Simulation summary

Q: What does HSE06 give for BeB7As7Te [Pmm2, No. 25]?
A: The volume of the unit cell is 231.8 Å³ and the number of atoms in the cell is 16.

Q: What does r²SCAN give for Mn2ZnAl [Fm-3m, No. 225]?
A: The volume of the unit cell (16 atoms) is 225.4 Å³.

Task: estimate the LDA result for MgYCu4 [F-43m, No. 216].
Answer: volume of the unit cell 346.6 Å³ and number of atoms in the cell 24

Task: estimate the B3LYP result for Cu8Sn3MoS12 [P1, No. 1].
Answer: volume of the unit cell (24 atoms) 507.4 Å³ and volume per atom 21.14 Å³

Q: What does rVV10 give for C7H4Cl2Se [P21/m, No. 11]?
A: The volume of the unit cell is 374.4 Å³, the number of formula units Z is 2 and the volume per atom is 13.37 Å³.

Q: What does vdW-DF-C09 give for SnNi3S4 [P-43m]?
A: The volume of the unit cell is 132.3 Å³ and the number of atoms in the cell is 8.

Q: What does BLYP give for hexagonal trisodium phosphide?
A: The volume of the unit cell is 195.5 Å³, the number of atoms in the cell is 8 and the volume per atom is 24.44 Å³.

Q: What does MS2 give for ScCl3 [Pm-3m]?
A: The volume of the unit cell is 122.9 Å³, the number of atoms in the cell is 4 and the volume per atom is 30.73 Å³.

Q: What does optB86b-vdW give for HfZrSi2 [P21/m, No. 11]?
A: The volume of the unit cell is 138.2 Å³ and the number of formula units Z is 2.

Task: estimate the PET-OMat-S (machine-learned potential) result for SrMnNO2 [P4/mmm].
Answer: volume of the unit cell (5 atoms) 60.79 Å³

Task: estimate the HSE06 result for Sr4Sn3O10 [I4/mmm].
Answer: volume of the unit cell (Z = 2) 474.9 Å³ and volume per atom 13.97 Å³

Q: What does LDA give for cubic perovskite cesium cadmium tribromide?
A: The volume of the unit cell is 156.1 Å³ and the number of formula units Z is 1.

Q: What does r²SCAN give for calcium dioxide (CaO2) [Immm, No. 71]?
A: The volume of the unit cell (Z = 2) is 76.18 Å³.

Q: What does MACE-MPA-0 (machine-learned potential) give for Rb5AgO2Se [P4/mmm, No. 123]?
A: The volume of the unit cell is 298.6 Å³ and the number of formula units Z is 1.

Task: estimate the LDA result for PdSe [Fm-3m].
Answer: volume of the unit cell (Z = 4) 137.5 Å³

Q: What does SevenNet-0 (machine-learned potential) give for Zr2Nb2CN3 [R3m]?
A: The volume of the unit cell (hexagonal axes) is 282.2 Å³ and the number of formula units Z is 3.

Q: What does r²SCAN give for Zr5Sn3O [P63/mcm]?
A: The volume of the unit cell (Z = 2) is 355.5 Å³ and the volume per atom is 19.75 Å³.

Task: estimate the r²SCAN result for Mg5S3TeSe [Imm2, No. 44].
Answer: volume of the unit cell 398.6 Å³ and number of formula units Z 2

Task: estimate the r²SCAN result for SrCdBi2 [I4/mmm].
Answer: volume of the unit cell 508.8 Å³ and number of atoms in the cell 16

Task: estimate the r²SCAN result for Ca4Au2O9 [P-3c1].
Answer: volume of the unit cell (Z = 2) 410.1 Å³

Q: What does PBEsol give for WRh3 [P63/mmc, No. 194]?
A: The volume of the unit cell (Z = 2) is 110.9 Å³.

Q: What does HSE06 give for ScNiRhSi2 [I-4m2, No. 119]?
A: The volume of the unit cell (Z = 2) is 144.2 Å³.

Task: estimate the r²SCAN result for Na5InSe4 [C2/c].
Answer: volume of the unit cell (40 atoms) 1130 Å³

Q: What does r²SCAN give for CaAuO2 [C2/m, No. 12]?
A: The volume of the unit cell (16 atoms) is 225.0 Å³ and the volume per atom is 14.06 Å³.

Q: What does PET-OMat-S (machine-learned potential) give for RuNi2AgAl4 [P4/mmm, No. 123]?
A: The volume of the unit cell (Z = 1) is 107.8 Å³.

Q: What does r2SCAN+U give for Sr4NiTaO8 [Cmmm, No. 65]?
A: The volume of the unit cell (28 atoms) is 386.1 Å³.

Task: estimate the MACE-MPA-0 (machine-learned potential) result for Ge5Si [I-4m2, No. 119].
Answer: volume of the unit cell (Z = 2) 273.0 Å³

Task: estimate the r2SCAN+rVV10 result for Sn2Sb2Se5 [C2/m, No. 12].
Answer: volume of the unit cell (18 atoms) 501.1 Å³

Task: estimate the r2SCAN+D4 result for BiSbTe2Se [R3m].
Answer: volume of the unit cell (hexagonal axes) 485.2 Å³ and number of formula units Z 3

Task: estimate the r²SCAN result for LiLuO2 [P3m1].
Answer: volume of the unit cell (Z = 1) 50.00 Å³

Q: What does WC give for Cs2LiMnI6 [P-3m1, No. 164]?
A: The volume of the unit cell is 359.7 Å³ and the number of atoms in the cell is 10.

Q: What does BEEF-vdW give for VMo8 [I4/mmm]?
A: The volume of the unit cell (18 atoms) is 281.1 Å³ and the volume per atom is 15.62 Å³.